First-principles data

hybrid DFT (HSE06) gives Al<sub>5</sub>CoPd<sub>3</sub>Pt (Pmm2) a density of states N(E) averaged over approximately E<sub>F</sub> ± 0.2 eV of 0.251 states/eV per atom, a degree of spin polarisation around E<sub>F</sub> of -4.62 % and a maximum spin magnetic moment on a single atom of 1.590 Bohr magnetons.

r²SCAN and r²SCAN+rVV10 gives Ba<sub>2</sub>BiAlSe<sub>5</sub> (Cmc2<sub>1</sub>) a clamped-ion dielectric permittivity ε(∞) of 6.76, an ε<sub>ionic</sub> of 12.8, an index of refraction (n) of 2.60, a birefringence of 0.253, a sub-gap reflectivity R of 0.198 and an electronic polarizability of 41.9 Å³ per formula unit.

r²SCAN+rVV10 gives RuBi2 (Pnnm) a formation enthalpy of 0.06 eV per atom.

r²SCAN+rVV10 gives the (11-20) facet of ordered HgTe<sub>0.8</sub>Se<sub>0.2</sub> (R3m) a surface energy of 0.25 J/m2.

DFT (PBEsol) gives Sc<sub>3</sub>C<sub>2</sub> (R-3m) a density of states N(E) averaged over approximately E<sub>F</sub> ± 0.2 eV of 0.356 states/eV per atom.

DFT (r2SCAN) predicts that Sc<sub>2</sub>AlB<sub>6</sub> (Pbam) has a C11 of 545 GPa, a C12 of 67.5 GPa, a C13 of 39.7 GPa, a C22 of 536 GPa, a C23 of 49.9 GPa and a C33 of 401 GPa.

r²SCAN+rVV10 gives Pd<sub>2</sub>Au<sub>2</sub>MoTe<sub>5</sub> (P4/mmm) a largest atomic magnetic moment of 2.06 Bohr magnetons, a magnetisation μ<sub>0M</sub> of 0.11 T, a magnitude of the spin polarisation P at the Fermi energy of 21 % and a lowest energy among non-FM spin configurations, referenced to FM of 4 meV per magnetic atom.

DFT (r2SCAN) gives Fe3Sn7 (Im-3m) a C11 of 122 GPa, a C12 of 27.3 GPa and a C44 of 17.7 GPa.

DFT (r2SCAN) predicts that Mn<sub>3</sub>Sn<sub>2</sub> (R-3m) has a V<sub>zz</sub>(Mn) of -3.37 ×10²¹ V/m², a quadrupole asymmetry parameter for manganese of 0.69, an absolute value of the nuclear quadrupole coupling constant of manganese of 26.9 MHz and a highest NQR transition frequency for Mn of 7.49 MHz.

r²SCAN with spin–orbit coupling gives Ba<sub>4</sub>RhSbO<sub>8</sub> (Cmmm) (remark: The undoped crystal's own electrons and holes change the coefficient by 10 μV/K or more up to 10¹⁹ per cm³ at 600 K and up to 10²⁰ at 900 K, and the second set's often at heavier doping and lower temperature too. Those values, of which some even have their sign reversed, hang on the gap, and on giving electrons and holes the same relaxation time. r2SCAN usually makes a gap too narrow. HSE06 gives these bands a gap of 1.84 eV) a Seebeck tensor component S<sub>cc</sub> at room temperature without doping of -710 μV K⁻¹, a Seebeck tensor component S<sub>cc</sub> at 600 K without doping of -429 μV K⁻¹ and a Seebeck tensor component S<sub>cc</sub> at 900 K without doping of -323 μV K⁻¹.

r²SCAN+rVV10 gives Al<sub>4</sub>NAs<sub>3</sub> (Amm2) ((010) plane strained biaxially by +3%, remaining dimensions unchanged) a calculated energy band gap of 0.00 eV.

r²SCAN+rVV10 predicts that Rb<sub>2</sub>Ce<sub>2</sub>MgSe<sub>6</sub> (C2/m) has a volume of 32.4 Å^3/atom.

DFT (r2SCAN) predicts that Nb3CrGa2C2 (P3m1) has an elastic shear modulus of 100 GPa, a Young modulus of 253 GPa, a Poisson coefficient of 0.26, a ρ of 7.38 g cm⁻³, an incompressibility K of 175 GPa and a universal anisotropy index A^U of 0.19.

r²SCAN shifted to the HSE06 gap gives RaLa2CoS5 (I4/mcm) a calculated absorption onset relative to the band gap of 0.18 eV, an optical absorption edge at 10 μm⁻¹ (direct transitions only) of 2.75 eV, an α<sub>dir</sub>(589 nm) of 0.00 per μm and a maximum theoretical PV efficiency for a 0.5-micrometer-thick absorber (direct absorption only) of 8.6 %.

r²SCAN+rVV10 gives C<sub>14</sub>H<sub>18</sub>F<sub>6</sub>N<sub>2</sub>O<sub>2</sub> (P-1) a B/G of 2.42, a longitudinal acoustic velocity of 3.70 km/s, a shear wave velocity of 1.91 km/s, a mean sound velocity v<sub>m</sub> of 2.14 km/s, a Debye temperature T<sub>D</sub> of 311 K and a κ<sub>L</sub>,min of 1.0 W/(m K).

DFT (r2SCAN) gives Pd<sub>4</sub>InSi (Pnma) a volume of 15.7 Å^3/atom.

DFT (r2SCAN) gives Sr<sub>2</sub>Pd<sub>5</sub>Ag<sub>5</sub> (Pmmm) a volume of 19.9 Å^3/atom.

r²SCAN shifted to the HSE06 gap gives BaAg<sub>2</sub>Pa<sub>2</sub>O<sub>7</sub> (Immm) an optical absorption edge at 1 μm⁻¹ (direct transitions only) of 3.18 eV, a calculated absorption onset relative to the band gap of 0.33 eV, an optical absorption edge at 10 μm⁻¹ (direct transitions only) of 4.35 eV, an α<sub>dir</sub>(589 nm) of 0.00 per μm and a maximum theoretical PV efficiency for a 0.5-micrometer-thick absorber (direct absorption only) of 3.6 %.

optB86b-vdW predicts that Sb on the Sn site in ordered Pb<sub>4</sub>SnS<sub>2.5</sub>Se<sub>2.5</sub> (P-1) (1 in every 4 substituted) (remark: doubtful: it includes the strain energy of another functional's geometry) has a substitution energy of 0.96 eV.

DFT (r2SCAN) predicts that LaSc<sub>3</sub>S<sub>6</sub> (P2<sub>1</sub>/m) has a B/G of 2.01, a longitudinal acoustic velocity of 6.12 km/s, a shear wave velocity of 3.35 km/s, a mean sound velocity v<sub>m</sub> of 3.73 km/s, a Debye temperature T<sub>D</sub> of 402 K and a κ<sub>L</sub>,min of 0.93 W/(m K).

r²SCAN+U predicts that Zn<sub>2</sub>Ni<sub>3</sub>O<sub>8</sub> (C2/m) (absolute temperature 600 K) has a lattice thermal conductivity (k<sub>L</sub>) of 7.8 W/(m K), a κ<sub>lat</sub> without phonon-isotope scattering of 7.9 W/(m K), a κ<sub>L</sub> at 100 nm grain size of 5.3 W/(m K), a phonon thermal diffusivity of 2.0 mm²/s, a volumetric heat capacity at constant volume of 3.88 MJ/(m³ K) and a mode-heat-capacity-weighted average anharmonic linewidth as a percentage of frequency of 2.3.

hybrid DFT (HSE06) gives holes in HoMgIn (P-62m) a maximum S²σ/τ at room temperature of 1.0 ×10¹⁰ W/(m K² s), a maximum S²σ/τ at 600 K of 3.0 ×10¹⁰ W/(m K² s) and a maximum S²σ/τ at 900 K of 4.5 ×10¹⁰ W/(m K² s).

hybrid DFT (HSE06) gives the (131) facet of Sc<sub>2</sub>S<sub>3</sub> (C2/m) (terminated by Sc<sub>2</sub>S<sub>3</sub> over Sc<sub>2</sub>S<sub>3</sub>, from the bulk band edges) a VBM depth below vacuum of 6.06 eV.

r²SCAN with HSE06 band edges predicts that interstitial Si in parawollastonite (CaSiO3) (P21/c) (in the growth that favours it most) has a formation energy (charge +4, Fermi level at VBM) of -9.22 eV, a formation energy (charge +3, Fermi level at VBM) of -6.29 eV, a formation energy (charge +2, Fermi level at VBM) of -4.14 eV, a formation energy (charge +1, Fermi level at VBM) of 0.87 eV, a formation energy (charge 0, Fermi level at VBM) of 5.13 eV and a formation energy (charge -1, Fermi level at VBM) of 10.03 eV.